DFT results

When LiGaW2O8 (space group P2/c) is calculated with r²SCAN, the strongest infrared line is 260 cm-1, the strongest infrared line's intensity is 1428 km/mol, the total infrared intensity is 11589 km/mol and the highest polar longitudinal frequency is 989 cm-1.
When C$_{16}$H$_{16}$CaO$_5$S (space group #36) is calculated with r²SCAN+rVV10, the elastic constant (C11) is 13.7 GPa, the elastic constant (C12) is 9.0 GPa, the elastic constant (C13) is 9.8 GPa, the elastic constant (C22) is 24.8 GPa, the elastic constant (C23) is 9.2 GPa and the elastic constant (C33) is 25.4 GPa.
When Ba4Mg3Au2 (space group C2/m) is calculated with r²SCAN, the calculated band gap is 0.00 eV.
We ran r²SCAN+U on InVCl2F (space group P4/mmm) and found that its mean spins with what they induce (V) is 3 μB.
When a LiDySn(0001) slab (space group #186) (terminated by 4 Dy, with Li beneath) is calculated with r²SCAN, the work function is 2.91 eV.
We ran r²SCAN+rVV10 with HSE06 band edges on Eu$_{Na}$ in K$_6$Na$_3$GaSb$_4$ (space group #194) and found that its transition level above valence band (+1/0) is 1.27 eV and its transition level below conduction band (+1/0) is 0.11 eV.
We ran r²SCAN+SOC on p-type carriers in MgZn$_3$O$_4$ (space group #8) and found that its Seebeck coefficient at 900 K (doping 1e+18 per cm³) is 821 μV/K, its Seebeck coefficient at 900 K (doping 1e+19 per cm³) is 623 μV/K, its Seebeck coefficient at 900 K (doping 1e+20 per cm³) is 425 μV/K and its Seebeck coefficient at 900 K (doping 1e+21 per cm³) is 234 μV/K.
When YAgS$_2$ (space group #10) is calculated with WC (remark: doubtful), the mean electron effective mass is 0.31 m_e.
We ran r²SCAN+rVV10 on AgTeO$_2$F (space group #11) and found that its distance to the next valence band is 0.03 eV.
When HfTiO$_4$ (hafnium titanate) (space group #1) (T/K = 300) is calculated with r²SCAN, the lattice thermal conductivity is 3.6 W/(m K), the isotopically pure lattice thermal conductivity is 3.7 W/(m K), the lattice thermal conductivity in 100 nm grains is 2.6 W/(m K), the lattice thermal diffusivity is 1.3 mm²/s, the isochoric heat capacity is 2.78 MJ/(m³ K) and the heat capacity weighted anharmonic linewidth percent of frequency is 2.3.
We ran r²SCAN+rVV10 on a-Se$_{60}$Ge$_{25}$Te$_{15}$ (remark: a learned potential made the glass; its conductivities tend to be high) and found that its Cahill-Pohl minimum thermal conductivity at 300 K is 0.24 W/(m K), its Cahill-Pohl minimum thermal conductivity at high temperature is 0.24 W/(m K), its longitudinal speed of sound is 2.08 km/s and its transverse speed of sound is 1.14 km/s.
We ran r²SCAN on CeCrOS$_2$ (space group #12) and found that its mean Bader basin volume (Ce) is 17.7 Å³, its mean Bader basin volume (Cr) is 9.6 Å³, its mean Bader basin volume (O) is 11.7 Å³ and its mean Bader basin volume (S) is 22.9 Å³.
When NiAl$_2$O$_4$ (nickel aluminate) (space group #227) (temperature: 300) is calculated with Boltzmann equation in PET-OMat, on a structure that the potential relaxed and DFT didn't, the mean lattice thermal conductivity at 300 K by the Boltzmann equation in a learned potential is 15.76 W/(m K), the lattice thermal conductivity in its best direction at 300 K by the Boltzmann equation in a learned potential is 15.76 W/(m K), the lattice thermal conductivity in its worst direction at 300 K by the Boltzmann equation in a learned potential is 15.76 W/(m K), the ratio of the best direction's lattice thermal conductivity to the worst's at 300 K by the Boltzmann equation in a learned potential is 1.00, the mean lattice thermal conductivity with one isotope of each element at 300 K by the Boltzmann equation in a learned potential is 16.21 W/(m K) and the mean width of the phonons, as a share of their frequency, at 300 K by the Boltzmann equation in a learned potential is 1.10 %.
When Ga$_{C}$ in 4H-silicon carbide (space group #186) (Wyck. 2b, frac. coords. 1/3 2/3 0.44) is calculated with r²SCAN with HSE06 band edges (remark: further charges may be stable), the zero phonon line (hole capture at charge -1) is 1.81 eV, the relaxation energy (hole capture at charge -1) is 0.34 eV, the mean phonon energy (hole capture at charge -1) is 81 meV, the lower bound on the Huang Rhys factor (hole capture at charge -1) is 4.2, the classical barrier to nonradiative capture (hole capture at charge -1) is 1.60 eV and the emission peak if radiative (hole capture at charge -1) is 1.47 eV.
When MoGeSi (space group #189) is calculated with GGA-PBEsol, the lowest optical phonon at the zone centre (negative if imaginary) is 67.95 cm⁻¹.
When Sc$_2$RhCu (space group #51) is calculated with r²SCAN, the elastic constant (C11) is 179 GPa, the elastic constant (C12) is 87.6 GPa, the elastic constant (C13) is 82.5 GPa, the elastic constant (C22) is 177 GPa, the elastic constant (C23) is 88.1 GPa and the elastic constant (C33) is 187 GPa.
We ran r²SCAN+rVV10 on InPo (space group #160) and found that its colour CIELAB (L*) is 71, its colour CIELAB (a*) is 0.00, its colour CIELAB (b*) is -7 and its colour CIELAB (C*) is 7.
We ran r²SCAN on K2NaGeF8 (space group P-1) and found that its mean Bader basin volume (K) is 18.5 Å³, its mean Bader basin volume (Na) is 9.2 Å³, its mean Bader basin volume (Ge) is 5.5 Å³ and its mean Bader basin volume (F) is 15.1 Å³.
When the (210) surface of orthorhombic MgSiN2 (space group Pna21) is calculated with r²SCAN, the surface energy is 2.25 J/m2.
We ran PET-OMAD-S (machine-learned potential) on ScZrN (space group #187) and found that its lowest optical phonon at the zone centre (negative if imaginary) is 49.79 cm⁻¹.
We ran r²SCAN on Cu2S (space group P43212) and found that its mean phonon frequency (Cu) is 123 cm-1 and its mean phonon frequency (S) is 260 cm-1.
We ran r²SCAN+rVV10 on Hg$_2$CdTe$_3$ (space group #9) and found that its field gradient Vzz (Cd) is -0.20 ×10²¹ V/m² and its field gradient's asymmetry (Cd) is 0.59.
When neutral V$_{Co}$ (site 1 of 5) in Co$_7$Ni$_5$ (space group #25) (Ni-rich environment, 36 atoms per supercell) is calculated with r²SCAN (remark: doubtful: it includes the strain energy of another functional's geometry), the formation energy is 1.60 eV.
We ran r²SCAN on Fe$_{12}$As$_5$ (space group #155) and found that its log moment slope with log volume is 0.92 and its hydrostatic bulk modulus is 119 GPa.
When Ba$_3$CaPa$_2$O$_9$ (space group #164) is calculated with r²SCAN+SOC, the valence spin splitting is 0.00 meV, the valence spin splitting coefficient α is 0.00 eV Å, the conduction spin splitting is 0.00 meV and the conduction spin splitting coefficient α is 0.00 eV Å.
We ran r²SCAN on VMo2Rh3 (space group Cmmm) and found that its absorption of a small sphere in water (400 to 700 nm) is 7.2 μm²/μm³ and its absorption of a small sphere in water (700 to 1350 nm) is 3.1 μm²/μm³.
When Sr$_2$Ni(PO$_4$)$_2$ (space group #14) is calculated with r²SCAN+U and HSE06, the static dielectric constant is 8.3.
When Nb2Ti3Cu4 (space group P-3m1) (on the lattice of Nb2Ti3Mo4) is calculated with r²SCAN, the elastic constant C33 is 154.9 GPa, the elastic constant C44 is 16.25 GPa, the Poisson's ratio (Hill average) is 0.442, the longitudinal speed of sound in a polycrystal is 4.220 km/s, the transverse speed of sound in a polycrystal is 1.357 km/s and the elastic Debye temperature is 181.2 K.
When Ba$_4$N$_2$HBr (space group #166) is calculated with HSE, the calculated widest gap near the Fermi level is 2.000 eV and the calculated gap between filled and empty levels is 2.000 eV.
We ran r²SCAN+rVV10 on Bi4MnSe7 (space group Cm) and found that its formation energy is -0.50 eV/atom.
When a-Al$_2$O$_3$-ZnO (molar ratio 47.1:52.9) is calculated with r²SCAN+rVV10 (remark: a learned potential made the glass), the Cahill-Pohl minimum thermal conductivity at 300 K is 1.2 W/(m K), the Cahill-Pohl minimum thermal conductivity at high temperature is 1.4 W/(m K), the longitudinal speed of sound is 6.35 km/s and the transverse speed of sound is 3.41 km/s.
When Co on Zn's site in Zn3(AsO4)2 (space group P21/c) (site 2a at 0 0 0) is calculated with HSE, the transition level above valence band (+1/0) is 1.16 eV and the transition level below conduction band (+1/0) is 3.22 eV.